Simulation summary

r2SCAN+SOC gives holes in the valence band of rhombohedral IrLaBa3O6 [R-3c] (remark: The holes are so heavy that they may hop rather than move in bands, which the calculation assumes) a highest power factor over relaxation time (300 K) of 5.7 ×10¹⁰ W/(m K² s), a highest power factor over relaxation time (600 K) of 4.8 ×10¹⁰ W/(m K² s) and a highest power factor over relaxation time (900 K) of 3.9 ×10¹⁰ W/(m K² s). r2SCAN+rVV10 gives the Pnnm Pd2B(101)/P63mc ZnO(11-20) interface a shortest distance across of 2.20 Å and an interface dipole of -0.01 eV. r2SCAN0 predicts that trigonal Bi4GeTe7 [P-3m1] has a theoretical band gap of 1.88 eV. In experiments on it, the band gap is 0.22 eV (0 K). r²SCAN gives orthorhombic NiNb5 [Cmmm] (uniaxial strain ∥ [001]: +2%, transverse dimensions constant) a mean distance to the nearest neighbour of 2.740 Å, a shortest distance from Nb to its first shell of neighbours of 2.739 Å and a longest distance from Nb to its first shell of neighbours of 3.365 Å. r2SCAN+rVV10 gives monoclinic C2H8NCl [P21/m] an elastic constant (C44) of 9.1 GPa, an elastic constant (C55) of 10.1 GPa, an elastic constant (C66) of 6.2 GPa, an elastic constant (C15) of 0.4 GPa, an elastic constant (C25) of 0.1 GPa and an elastic constant (C35) of 0.6 GPa. r²SCAN predicts that tetragonal Au4La [I4/mmm] has a density of states within about 0.2 eV of the Fermi level of 0.319 states/eV per atom, a shear modulus (Hill average) of 17.57 GPa, a Young's modulus (Hill average) of 49.92 GPa, an elastic constant C11 of 147.1 GPa, an elastic constant C12 of 99.09 GPa and an elastic constant C13 of 79.04 GPa. r²SCAN predicts that rhombohedral CBBF (CsBe2(BO3)F2) [R32] (remark: signs depend on the cell's orientation) has a piezoelectric strain coefficient (d11) of 0.1 pC/N and a piezoelectric strain coefficient (d14) of -0.9 pC/N. r²SCAN predicts that KFe2Se3 [Cmcm] has an elastic constant (C11) of 31.6 GPa, an elastic constant (C12) of 12.1 GPa, an elastic constant (C13) of 11.5 GPa, an elastic constant (C22) of 25.2 GPa, an elastic constant (C23) of 8.6 GPa and an elastic constant (C33) of 60.7 GPa. r²SCAN predicts that the O 1s core level of orthorhombic ordered Mg0.5Zn0.5O [Pmc21] (reference: IrO2, in space group 136) has a binding energy from the valence band top of 528.41 eV, a binding energy shift of -1.59 eV, an initial state part of the shift of -3.56 eV and a screening part of the shift of 1.96 eV. GW (G0W0 from r2SCAN) predicts that tetragonal ZnBeTe2 [I-42d] has a theoretical smallest direct gap of 3.032 eV. r2SCAN+rVV10 predicts that Cs2RbSbBr6 [P21/c] has a volume of 40.3 Å³/atom. PBEsol gives cubic PtCo4Mo [F-43m] ((001) in-plane biaxial strain of +3%) a net moment of 0.62 μB/atom. r²SCAN gives tetragonal Cu2YbSi2 [I4/mmm] a plasma frequency of 4.67 eV, a rms Fermi velocity of 5.04 ×10⁵ m/s, a resistivity times mean free path of 11.8 ×10⁻¹⁶ Ω m², a lowest plasma frequency of 4.39 eV, a highest plasma frequency of 5.19 eV and a resistivity times mean free path along best axis of 9.16 ×10⁻¹⁶ Ω m². r2SCAN+rVV10 predicts that chalcopyrite cadmium tin arsenide [I-42d] has an energy of formation of -0.18 eV/atom. Measurements on it find a formation enthalpy of -60.7 kJ/mol. r²SCAN gives tetragonal FeMnCaP2 (001) [I-4m2] (a half-occupied layer of Ca termination above P) a tensile surface stress averaged over directions of 0.4 N/m. r2SCAN+rVV10 gives the (10-1) surface of Sb2AsS2 [C2/m] (ending in S over Sb, from the bulk band edges) a surface ionization energy of 5.15 eV. r²SCAN gives tetragonal AuAgY [P4/nmm] a unscreened plasma energy of free electrons of 4.33 eV, a least unscreened plasma energy over polarisations of 3.91 eV, a lowest plasmon of 10.53 eV, a sunlight absorbed by an opaque piece of 48 %, a daylight through a 10 nm film of 26 % and a width of hyperbolic range of 0.00 eV. r2SCAN+rVV10 predicts that orthorhombic rubidium disulfide (Rb2S2) [Immm] has a quadrupole coupling size (S) of 47.2 MHz and a highest NQR line (S) of 23.6 MHz. r2SCAN+rVV10 gives Ba4SeS3 [P2/m] (at 600 K) a lattice thermal conductivity within one 100 nm grain (a) of 1.3 W/(m K), a lattice thermal conductivity within one 100 nm grain (b) of 1.4 W/(m K) and a lattice thermal conductivity within one 100 nm grain (c) of 1.6 W/(m K). r2SCAN+U shifted to the HSE06 gap gives CoMn5(PO4)6 [P1] a refractive index at 589 nm (at 28° from b) of 2.20, a refractive index at 589 nm (at 17° from c) of 2.35 and a refractive index at 589 nm (at 34° from a) of 2.45. r²SCAN predicts that HfAu4Al3 [R-3m] has an interband ε2 (3 eV) of 15 and an interband ε2 (5 eV) of 5.0. r2SCAN+U+rVV10 shifted to the HSE06 gap gives trigonal MnAgNaBr6 [P312] a theoretical onset above band gap of 0.10 eV, an onset of direct absorption at 10 per μm of 0.76 eV, a direct absorption at 589 nm of 34 per μm and an efficiency of an ideal solar cell 0.5 μm thick by direct absorption of 19.1 %. r²SCAN predicts that the B(Si)-H(i) complex in β-silicon nitride has a binding energy (positive if they attract) (B_Si(-1) + H_i(+1) → B_Si–H_i(0)) of 1.22 eV and a binding energy (positive if they attract) (B_Si(-1) + H_i(-1) → B_Si–H_i(-2)) of -0.26 eV. r²SCAN gives orthorhombic Al4AuPdY2 [Amm2] a volume of 19.1 Å³/atom. r²SCAN gives monoclinic YCeLa2N4 [P2/m] a states at the Fermi level per eV per atom of its element (La 5d) of 0.48, a states at the Fermi level per eV per atom of its element (La 4f) of 0.041, a states at the Fermi level per eV per atom of its element (Ce 5d) of 0.24, a states at the Fermi level per eV per atom of its element (Ce 4f) of 1.66, a states at the Fermi level per eV per atom of its element (Y 4d) of 0.23 and a states at the Fermi level per eV per atom of its element (N 2p) of 0.034. r²SCAN predicts that Zr10GeBi6 [P-31m] has a quadrupole coupling size (Bi) of 189 MHz and a highest NQR line (Bi) of 28.9 MHz. r2SCAN+U+rVV10 predicts that cubic MnTlCs2Br6 [Fm-3m] has a nearest neighbours (Mn–Br) of 2.62 Å, a nearest neighbours (Tl–Br) of 2.93 Å and a nearest neighbours (Cs–Br) of 3.93 Å. LDA predicts that tetragonal AlNi4Zr5 [P4/m] (uniaxial [110] strain of +1.6%) has a density of states within about 0.2 eV of the Fermi level of 0.707 states/eV per atom. PET-OMat-S (machine-learned potential) gives rhombohedral Al2SbBi [R-3m] a lowest optical phonon at the zone centre (negative if imaginary) of 56.24 cm⁻¹. r2SCAN+rVV10 with HSE06 band edges gives Cl on S's site in PtS2 [R-3m] (in the growth that favours it most) a formation energy with Fermi level in mid gap of 1.16 eV. r²SCAN gives tetragonal AlIn4Mg3 [I4/mmm] a shear modulus of 15.0 GPa, a Young's modulus of 40.8 GPa, a Poisson ratio of 0.36, a density of 5.21 g/cm³, a hydrostatic bulk modulus of 48.7 GPa and a universal anisotropy index of 0.27. PBE0-1/3 predicts that orthorhombic PtCd2O4 [Cmmm] (remark: doubtful) has a theoretical smallest direct gap of 3.536 eV.